{"formula": "intermetallic DyFeCo3Ga", "sg": "Cccm", "xc": "r2SCAN meta-GGA", "remark": "4f moments left out", "largest atomic moment [μB]": 2.71, "magnetisation [T]": 0.93, "size of the spin polarisation at Fermi level [%]": 23, "lead of parallel spins over the best other order [meV per magnetic atom]": 106.5}
{"formula": "nickel(II) metaphosphate", "sg": "C2/c", "xc": "r2SCAN+U", "elastic constant (C44) [GPa]": 60.6, "elastic constant (C55) [GPa]": 56.0, "elastic constant (C66) [GPa]": 66.2, "elastic constant (C15) [GPa]": 6.4, "elastic constant (C25) [GPa]": -7.6, "elastic constant (C35) [GPa]": -25.5}
{"formula": "NiSrTeO6", "sg": "P312", "xc": "r2SCAN+U", "mean longitudinal polar phonon [meV]": 47}
{"formula": "ordered Ba0.25Sr0.75Al2", "sg": "R3m", "xc": "r2SCAN meta-GGA", "permittivity at 633 nm (ε1)": -8.8, "permittivity at 633 nm (ε2)": 17}
{"formula": "radium platinum scandium oxide (Ra2PtScO6)", "sg": "Fm-3m", "xc": "r2SCAN meta-GGA", "highest NQR line (O) [MHz]": 2.21}
{"formula": "rubidium manganese tin chloride (Rb3Mn2SnCl9)", "sg": "P-3m1", "xc": "r2SCAN+U+rVV10", "sizes of spin moments (with spin-orbit coupling, Mn) [μB]": 4.44}
{"formula": "Ti2RhPt", "sg": "P4/mmm", "xc": "r2SCAN meta-GGA", "states at the Fermi level [per eV per atom]": 0.72}
{"formula": "NpSe2BrCl", "sg": "P-1", "xc": "r2SCAN+rVV10", "electrons per atom (filled shells, Np 6d)": 2.2, "electrons per atom (filled shells, Np 5f)": 4.0, "band centre from the valence band top (filled shells, Np 5f) [eV]": -0.61, "electrons per atom (filled shells, Se 4p)": 4.1, "band centre from the valence band top (filled shells, Se 4p) [eV]": -2.33, "electrons per atom (filled shells, Br 4p)": 5.3}
{"formula": "molybdenum phosphide (10-10) [P-6m2] grown on zirconium molybdate (001) [C2/c]", "xc": "r2SCAN+rVV10", "remark": "this method failed a lab check: work of separation", "work of separation [J/m²]": 0.428}
{"formula": "calcium magnesium manganese sulfide (CaMg2MnS4)", "sg": "I4/mmm", "xc": "r2SCAN meta-GGA", "rms displacement at 298 K (Ca, c) [Å]": 0.090, "rms displacement at 298 K (Ca, perpendicular to c) [Å]": 0.082, "rms displacement at 298 K (Mg, c) [Å]": 0.101, "rms displacement at 298 K (Mg, perpendicular to c) [Å]": 0.113, "rms displacement at 298 K (Mn, c) [Å]": 0.086, "rms displacement at 298 K (Mn, perpendicular to c) [Å]": 0.124}
{"formula": "Sr2PdZn2", "sg": "C2/m", "xc": "r2SCAN meta-GGA", "reflectance (450 nm) [%]": 56, "reflectance (550 nm) [%]": 60, "reflectance (633 nm) [%]": 61, "reflectance (650 nm) [%]": 62}
{"formula": "P21/m MoTe2(001) on F-43m SiGe(110)", "xc": "r2SCAN+rVV10", "remark": "this method failed a lab check: work of separation", "work of separation [J/m²]": 0.34}
{"formula": "Cu5MgO8", "sg": "P21/c", "xc": "r2SCAN meta-GGA", "formation energy [eV/atom]": -0.97}
{"formula": "InSb3Se4Te2", "sg": "R3m", "xc": "r2SCAN+rVV10", "calculated smallest direct gap [eV]": 0.669}
{"formula": "barium magnesium bismuth fluoride (BaMgBiF)", "sg": "P4/nmm", "xc": "r2SCAN+rVV10", "vibrational free energy (50 K) [meV/atom]": 26, "vibrational free energy (100 K) [meV/atom]": 21, "vibrational free energy (200 K) [meV/atom]": -3, "vibrational free energy (298 K) [meV/atom]": -37, "vibrational free energy (600 K) [meV/atom]": -187, "vibrational free energy (1000 K) [meV/atom]": -445}
{"formula": "CaKPS4", "sg": "P21/m", "xc": "r2SCAN+rVV10", "quadrupole coupling size (Ca) [MHz]": 1.67, "highest NQR line (Ca) [MHz]": 0.335, "field gradient Vzz (P) [×10²¹ V/m²]": 0.30, "field gradient's asymmetry (P)": 0.41}
{"formula": "ordered Ga0.875Al0.125Te0.5Se0.5", "sg": "P3m1", "case": "neutral missing Ga atom (site 6 of 7), 48-atom cell, chemical potentials of the pure elements", "xc": "r2SCAN+D3(BJ)", "remark": "doubtful: a label or description may not fit the structure that was computed", "formation energy [eV]": 1.90}
{"formula": "GaGdGe2O7", "sg": "P21/c", "xc": "r2SCAN meta-GGA", "bulk over shear modulus": 2.32, "longitudinal sound speed [km/s]": 6.09, "transverse sound speed [km/s]": 3.19, "mean sound speed [km/s]": 3.56, "Debye temperature [K]": 462, "minimum lattice thermal conductivity [W/(m K)]": 1.3}
{"formula": "Zr6Ga2B", "sg": "P-62m", "xc": "r2SCAN meta-GGA", "formation energy [eV/atom]": -0.48}
{"formula": "LiCe2I6", "sg": "P-1", "xc": "r2SCAN+rVV10", "distance to the next valence band of its spin [eV]": 0.03, "distance to the valence top of the other spin [eV]": 2.36}
{"formula": "intermetallic Ti5Fe", "sg": "P4/mmm", "xc": "revTPSS", "density of states within about 0.2 eV of the Fermi level [states/eV per atom]": 1.213}
{"formula": "In2AlAsSe3", "sg": "Cm", "xc": "r2SCAN+rVV10", "formation energy [eV/atom]": -0.67}
{"formula": "intermetallic Ni2Co3In3", "sg": "P-62m", "case": "using the Pd2Co3In3 cell parameters", "xc": "DFT (PBEsol)", "magnetic moment [μB/atom]": 0.55}
{"formula": "TiGe2O6", "sg": "P-31m", "case": "on the lattice of TiSn2O6", "xc": "DFT (PBEsol)", "lowest optical phonon at the zone centre (negative if imaginary) [cm⁻¹]": -278.6, "mean electronic relative permittivity": 7.099, "long-wavelength refractive index (mean over directions)": 2.664, "birefringence (extraordinary less ordinary index)": 0.070}
{"formula": "PdSe", "sg": "P63/mmc", "xc": "HSE06 hybrid DFT", "calculated band gap [eV]": 0.00, "experiment": "PdSe (B34, P42/m): band gap = 0.2 eV (polycrystal, thermal gap, n-type)"}
{"formula": "Pnnm FeP2(001) on Cm ScAl3N4(010) [wurtzite (11-20)]", "xc": "r2SCAN+rVV10", "work of separation [J/m²]": 2.25, "shortest distance across [Å]": 1.82, "interface dipole [eV]": 1.86}
{"formula": "post-perovskite MgGeO3", "sg": "Cmcm", "case": "interstitial O", "xc": "r2SCAN with HSE06 band edges", "unpaired electrons (charge +1)": 1, "unpaired electrons (charge 0)": 0.00, "unpaired electrons (charge -2)": 0.00}
{"formula": "4H-SiC/a-Al0.7Y0.3O0.91N0.39 interface", "xc": "r2SCAN with hybrid band edges", "remark": "a learned potential made the glass", "hole barrier [eV]": 1.354}
{"formula": "CsBa7Ir12O38", "sg": "R3", "xc": "r2SCAN meta-GGA", "bulk modulus [GPa]": 103}
{"formula": "Ba2LaSbO6", "sg": "Fm-3m", "xc": "r2SCAN0", "calculated band gap [eV]": 7.08}
{"formula": "intermetallic Cr3Au5", "sg": "Cmmm", "case": "Mn-on-Cr substitution (next to 8 Au and 4 Cr), on 1 of 12 sublattice sites", "xc": "r2SCAN meta-GGA", "remark": "not the ground state", "substitution energy [eV]": -0.74}
{"formula": "(100) intermetallic MnFe2Ga3 surface", "sg": "P4/mmm", "xc": "r2SCAN meta-GGA", "work function [eV]": 4.10}